First-principles data

Task: estimate the r2SCAN+rVV10 result for AgCuZnSiTe₄ in I4̄, #82.
Answer: volume 27.7 Å³ per atom

Q: What does r2SCAN give for HfZrRu₂Co₈ in P4̄m2, #115?
A: The volume is 12.8 Å³ per atom.